## SrZn2As2 in I4/mmm
r²SCAN results
formation energy: -0.74 eV/atom

## LuHCl in R-3m, p-type conduction
r²SCAN with spin–orbit coupling results
remark: The undoped crystal's own electrons and holes change the coefficient by 10 μV/K or more up to 10²⁰ per cm³ at 300 K, up to 10²⁰ at 600 K and up to 10²⁰ at 900 K, and the second set's often at heavier doping and lower temperature too. Those values, of which some even have their sign reversed, hang on the overlap, and on giving electrons and holes the same relaxation time. r2SCAN can close a real gap. HSE06 gives these bands no gap
Seebeck coefficient at 600 K (doping 1e+18 per cm³): -32 μV/K
Seebeck coefficient at 600 K (doping 1e+19 per cm³): -32 μV/K
Seebeck coefficient at 600 K (doping 1e+20 per cm³): -30 μV/K
Seebeck coefficient at 600 K (doping 1e+21 per cm³): 12 μV/K

## HZO in P21/c
r²SCAN shifted to the HSE06 gap results
onset of direct absorption at 1 per μm: 5.95 eV
theoretical onset above band gap: 0.58 eV
onset of direct absorption at 10 per μm: 6.25 eV
direct absorption at 589 nm: 0.00 per μm
efficiency of an ideal solar cell 0.5 μm thick by direct absorption: 0.0 %

## Mn3Pt12Sb in P4/mmm
r²SCAN results
mean Bader basin volume (Mn): 9.6 Å³
mean Bader basin volume (Pt): 16.9 Å³
mean Bader basin volume (Sb): 14.9 Å³

## C2H14N2O16P4Sc2 in P2/c
r²SCAN+rVV10 results
electron mass (at 15° from the normal to the ab plane): 11 m_e
electron mass (along b): 17 m_e
electron mass (at 15° from a): 20 m_e

## YGa3 in P63/mmc
r²SCAN results
resistivity times mean free path along worst axis: 31.3 ×10⁻¹⁶ Ω m²

## MnAlO3 in P-1
r²SCAN+U results
net magnetic moment: 0.00 μB/atom

## Ag2Ga2SeS3 in C2
r²SCAN results
field gradient Vzz (Ag): 5.54 ×10²¹ V/m²
field gradient's asymmetry (Ag): 0.33
field gradient Vzz (Ga): 0.31 ×10²¹ V/m²
field gradient's asymmetry (Ga): 0.88
quadrupole coupling size (Ga): 1.29 MHz
highest NQR line (Ga): 0.723 MHz

## zinc-blende magnesium selenide in F-43m
HSE06+D3 results
formation energy: -1.40 eV/atom
expt.: MgSe (phase not stated): formation enthalpy -65.2 kcal/mol, or -1.41 eV/atom (298 K)

## Cr (110)/Sr-ended SrVO3 (001) interface
r²SCAN+rVV10 results
remark: the interface didn't stay intact
spacing: 1.48 Å

## NaCl-type HoS (100)/orthorhombic SrBi2Ta2O9 (100) Schottky contact
r²SCAN+rVV10 with HSE06 band edges results
remark: this method failed a lab check: a barrier's change between two metals on one substrate; 4f levels left out
electron barrier: 1.23 eV
hole barrier: 2.51 eV

## Ca4ZnAl2Si3Te2 in P63/mmc, temperature: 300
Boltzmann equation in r²SCAN results
mean width of the phonons, as a share of their frequency, in r2SCAN at 300 K: 1.0 %
share of the lattice thermal conductivity that is tunnelling between modes at 300 K by the Boltzmann equation in r2SCAN: 4.07 %

## MgIn2VO6 in P1
r²SCAN+U results
rms displacement along one axis at 0 K (Mg): 0.050 Å
rms displacement along one axis at 0 K (In): 0.033 Å
rms displacement along one axis at 0 K (V): 0.037 Å
rms displacement along one axis at 0 K (O): 0.054 Å

## R32 Ni3Se2(10-11) on Pnma MoO3(100)
r²SCAN+rVV10 with HSE06 band edges results
remark: this method failed a lab check: a barrier's change between two metals on one substrate
electron barrier: 0.263 eV
hole barrier: 2.94 eV

## Cd3ZnSe4 in Amm2, applied [010]–[100] shear of +2.4%
HSE results
theoretical smallest direct gap: 1.542 eV
energy relative to the unstrained cell: 0.549 meV/atom
shear stress: 0.267 GPa

## Ca2TiIrO6 in P21/c
r²SCAN results
states at the Fermi level: 0.39 per eV per atom

## amorphous La50Lu50 oxynitride with 13% N
r²SCAN+rVV10 results
remark: a learned potential made the glass
density: 7.59 g/cm³

## RbSb2 in C2/m, p-type conduction
r²SCAN with spin–orbit coupling results
remark: The undoped crystal's own electrons and holes change the coefficient by 10 μV/K or more up to 10¹⁸ per cm³ at 600 K and up to 10¹⁹ at 900 K, and the second set's often at heavier doping and lower temperature too. Those values, of which some even have their sign reversed, hang on the gap, and on giving electrons and holes the same relaxation time. r2SCAN usually makes a gap too narrow. HSE06 gives these bands a gap of 0.83 eV
Seebeck coefficient at 600 K (doping 1e+18 per cm³): 495 μV/K
Seebeck coefficient at 600 K (doping 1e+19 per cm³): 348 μV/K
Seebeck coefficient at 600 K (doping 1e+20 per cm³): 166 μV/K
Seebeck coefficient at 600 K (doping 1e+21 per cm³): 47 μV/K

## Na3Pm2BiTe6 in C2/m
r²SCAN+rVV10 results
nearest neighbours (Bi–Te): 3.13 Å
nearest neighbours (Pm–Te): 3.15 Å
nearest neighbours (Na–Te): 3.20 Å

## InFeF6 in P-1, -1.5% uniaxial strain along [11-20]
PBEsol+DMFT results
largest lasting moment of a d shell in the paramagnet: 4.805 μB
largest instantaneous moment of a d shell: 4.823 μB

## ScAl3GeO8 in Cm
MACE-MPA-0+D3(BJ) (machine-learned potential) results
shear modulus (Hill average): 83.85 GPa
Young's modulus (Hill average): 215.0 GPa
highest zone-centre vibration of the computed cell: 832.6 cm⁻¹
Poisson's ratio (Hill average): 0.282
longitudinal speed of sound in a polycrystal: 8.468 km/s
transverse speed of sound in a polycrystal: 4.664 km/s

## Y2Ga2Al in C2/m
r²SCAN results
mean Bader basin volume (Y): 17.7 Å³
mean Bader basin volume (Ga): 28.6 Å³
mean Bader basin volume (Al): 16.1 Å³

## Ca2NiMnO6 in P312
r²SCAN+U results
rms displacement at 298 K (O, c): 0.079 Å
rms displacement at 298 K (O, perpendicular to c): 0.085 Å

## Sc6Ru5Al7 in P63/mcm, 99Ru Mössbauer spectrum
r²SCAN results
mean isomer shift against Ru metal: -0.09 mm/s